Computed values

crystal	symmetry	case	method	remark	result
Y2O2S	P-3m1	on the lattice of Bi2O2S	r²SCAN	-	lowest optical phonon frequency at Γ (imaginary shown as negative) 117.9 cm^-1
Co7Cu	Fm-3m	-	EAM (force field)	-	lowest optical phonon frequency at Γ (imaginary shown as negative) 126.5 cm^-1
Ti4C2SbAs	P-6m2	-	GGA-PBEsol	-	lowest optical phonon frequency at Γ (imaginary shown as negative) 90.79 cm^-1; phonon resistivity ρ_ph perpendicular to c at T = 300 K 24.01 μΩ·cm; 300 K lattice-scattering resistivity along c 57.88 μΩ·cm; λ_e-ph 0.467; electron mean free path at 300 K 4.881 nm
As2OSeS	P1	biaxially strained by -0.8% in the (010) plane	PET-MAD-S 1.6+D3(BJ) (machine-learned potential)	-	lowest optical phonon frequency at Γ (imaginary shown as negative) 41.91 cm^-1
CaMn2P2	P-3m1	+1.5% uniaxial strain along [0001]	HSE	doubtful	lowest optical phonon frequency at Γ (imaginary shown as negative) 123.3 cm^-1
Ca2C3	C2/m	-	HSE	-	lowest optical phonon frequency at Γ (imaginary shown as negative) 161.3 cm^-1
Sr6ZrO8	Fm-3m	-	rigid-ion Morse (force field)	-	lowest optical phonon frequency at Γ (imaginary shown as negative) 76.69 cm^-1
MgCrBr6	R-3	-	r²SCAN	-	lowest optical phonon frequency at Γ (imaginary shown as negative) 68.03 cm^-1
NbGa3	I4/mmm	+1.6% uniaxial strain along [001]	HSE	-	lowest optical phonon frequency at Γ (imaginary shown as negative) 88.10 cm^-1
MgZn2P2	P-3m1	-	GGA-PBEsol	-	lowest optical phonon frequency at Γ (imaginary shown as negative) 97.20 cm^-1; average κ_L at 300 K 3.928 W/m-K; in-plane (⊥ c) lattice thermal conductivity at 300 K 4.338 W/m-K; lattice thermal conductivity in the c direction at 300 K 3.107 W/m-K; average lattice thermal conductivity of the isotopically pure crystal at 300 K 3.983 W/m-K
Ni5Ge	C2/m	-	GGA-PBEsol	-	lowest optical phonon frequency at Γ (imaginary shown as negative) 149.9 cm^-1
ordered ZnS0.5Se0.5	P-4m2	at a pressure of 3 GPa	DFT-LDA	-	lowest optical phonon frequency at Γ (imaginary shown as negative) 59.67 cm^-1
ordered Ge0.5Sn0.5S	C2/m	-	DFT-LDA	-	lowest optical phonon frequency at Γ (imaginary shown as negative) -80.98 cm^-1
GdCuMnGe2	I-4m2	biaxially strained by -3.6% in the (100) plane	SevenNet-l3i5 (machine-learned potential)	-	lowest optical phonon frequency at Γ (imaginary shown as negative) 80.42 cm^-1
RbLi2YCl6	R-3	-	PET-OMAD-S (machine-learned potential)	-	lowest optical phonon frequency at Γ (imaginary shown as negative) 46.55 cm^-1
K2LiAlH6	Fm-3m	-	r2SCAN+D3(BJ)-ATM	-	lowest optical phonon frequency at Γ (imaginary shown as negative) 159.7 cm^-1; mean electronic dielectric constant ε_∞ 3.284; isotropically averaged refractive index n(λ → ∞) 1.812; birefringence Δn (n_e − n_o) 0.000
RbLiZn3O4	Cm	-	HSE	-	lowest optical phonon frequency at Γ (imaginary shown as negative) 91.47 cm^-1
FeB-type HfSi	Pnma	at 5 GPa	GGA-PBEsol	-	lowest optical phonon frequency at Γ (imaginary shown as negative) 117.8 cm^-1
ZrTiPd	P4/nmm	+0.8% biaxial strain in the (001) plane	r²SCAN	-	lowest optical phonon frequency at Γ (imaginary shown as negative) 83.00 cm^-1
PdZn2	P-3m1	-	SevenNet-0 (machine-learned potential)	-	lowest optical phonon frequency at Γ (imaginary shown as negative) 76.90 cm^-1
TlIn3Br4	Cmmm	-	r²SCAN	-	lowest optical phonon frequency at Γ (imaginary shown as negative) -39.96 cm^-1; mean electronic dielectric constant ε_∞ 5.464; isotropically averaged refractive index n(λ → ∞) 2.338
Ba2CdH6	Fm-3m	-	PET-OMAD-S+D3(BJ) (machine-learned potential)	-	lowest optical phonon frequency at Γ (imaginary shown as negative) 104.4 cm^-1
Ag7Sn	Fm-3m	biaxially strained by +1% in the (111) plane	r²SCAN	-	lowest optical phonon frequency at Γ (imaginary shown as negative) 59.00 cm^-1
Ba2Mg3Si	R-3m	-	SevenNet-0 (machine-learned potential)	-	lowest optical phonon frequency at Γ (imaginary shown as negative) 66.12 cm^-1